DFT results

compound	space group	functional	result
Br8 La1 Pb2 Tl1	P2/m	r²SCAN+rVV10	b-axis hole effective mass 0.59 mₑ; hole effective mass at 16° from [101] 1.2 mₑ; hole effective mass at 18° from [10$\bar{1}$] 3.2 mₑ
Ag1 Br6 Li1 Tc1	P$\bar{3}$1c	r²SCAN+rVV10	basal-plane hole effective mass 2.5 mₑ; hole effective mass along c 1.1 mₑ